Computed values

* rhombohedral LaSc<sub>2</sub>Pd<sub>4</sub>Al [R-3m]: r2SCAN number of electrons in occupied 5d states per La atom 2.1, centre of gravity of the occupied La 5d states with respect to the Fermi energy -1.89 eV, number of electrons in occupied 4f states per La atom 0.1, centre of gravity of the occupied La 4f states with respect to the Fermi energy -1.83 eV, number of electrons in occupied 3d states per Sc atom 1.7, centre of gravity of the occupied Sc 3d states with respect to the Fermi energy -2.42 eV
* orthorhombic NbCo<sub>2</sub>Ir [Cmcm]: r2SCAN number of electrons in occupied 4d states per Nb atom 4.3, centre of gravity of the occupied Nb 4d states with respect to the Fermi energy -3.23 eV, number of electrons in occupied 3d states per Co atom 7.7, centre of gravity of the occupied Co 3d states with respect to the Fermi energy -2.53 eV, number of electrons in occupied 5d states per Ir atom 7.9, centre of gravity of the occupied Ir 5d states with respect to the Fermi energy -3.74 eV
* monoclinic BiCrO<sub>4</sub> [P2/c]: r2SCAN+U+rVV10 number of electrons in occupied 2p states per O atom 4.8, centre of gravity of the occupied O 2p states with respect to the Fermi energy -4.35 eV
* orthorhombic Sr<sub>2</sub>PtCuIn<sub>4</sub> [Amm2]: r2SCAN number of electrons in occupied 5p states per In atom 2.4, centre of gravity of the occupied In 5p states with respect to the Fermi energy -2.58 eV
* trigonal Cs<sub>3</sub>Bi(AsO<sub>4</sub>)<sub>2</sub> [P-3m1]: r2SCAN number of electrons in occupied 4s states per As atom 0.5, arsenic 4s band centre (filled states only, valence band top at zero) -8.08 eV, number of electrons in occupied 4p states per As atom 1.2, arsenic 4p band centre (filled states only, valence band top at zero) -4.36 eV, number of electrons in occupied 2p states per O atom 5.1, oxygen 2p band centre (filled states only, valence band top at zero) -2.05 eV
* triclinic Eu<sub>2</sub>Co(SO<sub>4</sub>)<sub>2</sub>(TeO<sub>3</sub>)<sub>2</sub> [P-1]: r2SCAN+U number of electrons in occupied 5d states per Eu atom 1.1, centre of gravity of the occupied Eu 5d states with respect to the Fermi energy -4.30 eV, number of electrons in occupied 4f states per Eu atom 6.3, centre of gravity of the occupied Eu 4f states with respect to the Fermi energy -1.21 eV, number of electrons in occupied 3d states per Co atom 7.1, centre of gravity of the occupied Co 3d states with respect to the Fermi energy -2.81 eV
* tetragonal Sc<sub>4</sub>AgAl<sub>3</sub> [P4/mmm]: r2SCAN number of electrons in occupied 3d states per Sc atom 1.9, centre of gravity of the occupied Sc 3d states with respect to the Fermi energy -1.87 eV, number of electrons in occupied 4d states per Ag atom 9.7, centre of gravity of the occupied Ag 4d states with respect to the Fermi energy -5.36 eV, number of electrons in occupied 3p states per Al atom 2.4, centre of gravity of the occupied Al 3p states with respect to the Fermi energy -2.69 eV
* tetragonal CaPdGa<sub>5</sub> [P4/mmm]: r2SCAN number of electrons in occupied 4d states per Pd atom 9.2, centre of gravity of the occupied Pd 4d states with respect to the Fermi energy -4.25 eV, number of electrons in occupied 4s states per Ga atom 1.2, centre of gravity of the occupied Ga 4s states with respect to the Fermi energy -6.15 eV, number of electrons in occupied 4p states per Ga atom 2.1, centre of gravity of the occupied Ga 4p states with respect to the Fermi energy -3.37 eV
* tetragonal AcCoGeH [P4/nmm]: r2SCAN number of electrons in occupied 6d states per Ac atom 2.1, centre of gravity of the occupied Ac 6d states with respect to the Fermi energy -3.29 eV, number of electrons in occupied 5f states per Ac atom 0.4, centre of gravity of the occupied Ac 5f states with respect to the Fermi energy -3.01 eV, number of electrons in occupied 3d states per Co atom 7.9, centre of gravity of the occupied Co 3d states with respect to the Fermi energy -1.93 eV
* Tl5ScS4 [C2/m]: r2SCAN+rVV10 number of electrons in occupied 6s states per Tl atom 1.7, thallium 6s band centre (filled states only, valence band top at zero) -4.83 eV, number of electrons in occupied 6p states per Tl atom 1.1, number of electrons in occupied 3d states per Sc atom 1.6, number of electrons in occupied 3p states per S atom 4.7, sulfur 3p band centre (filled states only, valence band top at zero) -2.43 eV
* hexagonal Nb<sub>4</sub>GeC<sub>2</sub>As [P-6m2]: r2SCAN number of electrons in occupied 4d states per Nb atom 4.1, centre of gravity of the occupied Nb 4d states with respect to the Fermi energy -3.56 eV, number of electrons in occupied 4s states per Ge atom 1.3, centre of gravity of the occupied Ge 4s states with respect to the Fermi energy -8.98 eV, number of electrons in occupied 4p states per Ge atom 2.8, centre of gravity of the occupied Ge 4p states with respect to the Fermi energy -3.07 eV
* tetragonal Sc<sub>5</sub>HfAl<sub>4</sub> [P4/mmm]: r2SCAN number of electrons in occupied 3d states per Sc atom 1.9, centre of gravity of the occupied Sc 3d states with respect to the Fermi energy -1.65 eV, number of electrons in occupied 5d states per Hf atom 3.1, centre of gravity of the occupied Hf 5d states with respect to the Fermi energy -1.09 eV, number of electrons in occupied 3p states per Al atom 2.4, centre of gravity of the occupied Al 3p states with respect to the Fermi energy -2.58 eV
* hexagonal MgZr<sub>2</sub>Cu<sub>6</sub> [P6/mmm]: r2SCAN number of electrons in occupied 4d states per Zr atom 3.4, centre of gravity of the occupied Zr 4d states with respect to the Fermi energy -2.17 eV, number of electrons in occupied 3d states per Cu atom 9.7, centre of gravity of the occupied Cu 3d states with respect to the Fermi energy -3.16 eV
* orthorhombic La<sub>3</sub>Zn [Immm]: r2SCAN number of electrons in occupied 5d states per La atom 2.4, centre of gravity of the occupied La 5d states with respect to the Fermi energy -1.00 eV, number of electrons in occupied 4f states per La atom 0.1, centre of gravity of the occupied La 4f states with respect to the Fermi energy -0.67 eV, number of electrons in occupied 3d states per Zn atom 9.9, centre of gravity of the occupied Zn 3d states with respect to the Fermi energy -7.09 eV
* ZrTi2As [Cmcm]: r2SCAN number of electrons in occupied 4p states per As atom 3.9, centre of gravity of the occupied As 4p states with respect to the Fermi energy -4.13 eV
* rhombohedral CsLiUP<sub>2</sub>S<sub>8</sub> [R-3c]: r2SCAN+rVV10 number of electrons in occupied 3p states per S atom 4.6, sulfur 3p band centre (filled states only, valence band top at zero) -2.74 eV